DFT results

BaPdWO6 [P312, trigonal] by r²SCAN -> largest longitudinal piezoelectric stress constant 0.28 C m⁻², longitudinal d_max 4.7 pC/N, largest shear piezoelectric modulus d 11.4 pC/N, hydrostatic d coefficient magnitude 0.0 pC/N, maximum g_33 over all directions 31.1 mV m/N, highest thickness coupling coefficient k_t² 0.3 %
MnPdO6 [P1, triclinic] by r2SCAN+rVV10 -> elastic modulus c45 -4.4 GPa, elastic modulus c46 -10.2 GPa, elastic modulus c56 6.5 GPa